trigonal NbSiN3 [P3m1]
functional: r2SCAN+rVV10
unit cell volume: 57.95 Å³
number of atoms in the cell: 5

rhombohedral CuCoSi4 [R-3m]
functional: PBE
unit cell volume (hexagonal axes, 18 atoms): 251.2 Å³
volume per atom: 13.95 Å³

InGa2B2Sb5 [R3m]
functional: SCAN+rVV10
unit cell volume (hexagonal axes): 756.4 Å³
number of formula units Z: 3

orthorhombic Al2GaBP4 [Pmm2]
functional: r2SCAN
unit cell volume (Z = 1): 144.6 Å³
volume per atom: 18.07 Å³

orthorhombic AuKRbAs [Ama2]
functional: r2SCAN+rVV10
unit cell volume: 484.8 Å³
number of atoms in the cell: 16

AlNb2C MAX phase
functional: PBEsol
unit cell volume: 114.5 Å³
number of atoms in the cell: 8
volume per atom: 14.31 Å³

trigonal MoBaSbO6 [P312]
functional: r2SCAN+U
unit cell volume: 140.8 Å³
number of formula units Z: 1

Cd2Si3Se7S [Cm]
functional: r2SCAN
unit cell volume: 757.6 Å³
number of formula units Z: 2
volume per atom: 29.14 Å³